Simulation summary

Electrons in kalsilite (KAlSiO4) in P63 was studied in r2SCAN + spin-orbit coupling, where its thermoelectric power at 300 K and a carrier density of 1e+18 cm⁻³ equals -404 μV/K, its thermoelectric power at 300 K and a carrier density of 1e+19 cm⁻³ equals -213 μV/K and its thermoelectric power at 300 K and a carrier density of 1e+20 cm⁻³ equals -68 μV/K.
Holes in Rb3NaBe2F8 in P-3m1 was studied in r2SCAN + spin-orbit coupling (remark: The holes are so heavy that they may hop rather than move in bands, which the calculation assumes), where its thermoelectric power at 300 K and a carrier density of 1e+18 cm⁻³ equals 809 μV/K, its thermoelectric power at 300 K and a carrier density of 1e+19 cm⁻³ equals 611 μV/K, its thermoelectric power at 300 K and a carrier density of 1e+20 cm⁻³ equals 412 μV/K and its thermoelectric power at 300 K and a carrier density of 1e+21 cm⁻³ equals 214 μV/K.
CB electrons in ZnP in Pbca was studied in HSE06 + spin-orbit coupling, where its thermoelectric power at 300 K and a carrier density of 1e+18 cm⁻³ equals -528 μV/K, its thermoelectric power at 300 K and a carrier density of 1e+19 cm⁻³ equals -333 μV/K, its thermoelectric power at 300 K and a carrier density of 1e+20 cm⁻³ equals -153 μV/K and its thermoelectric power at 300 K and a carrier density of 1e+21 cm⁻³ equals -40 μV/K.
Within r2SCAN + spin-orbit coupling, CB electrons in La2Hf2O7 in Cmc21 is found to have a thermoelectric power at 300 K and a carrier density of 1e+18 cm⁻³ of -609 μV/K, a thermoelectric power at 300 K and a carrier density of 1e+19 cm⁻³ of -411 μV/K, a thermoelectric power at 300 K and a carrier density of 1e+20 cm⁻³ of -217 μV/K and a thermoelectric power at 300 K and a carrier density of 1e+21 cm⁻³ of -39 μV/K.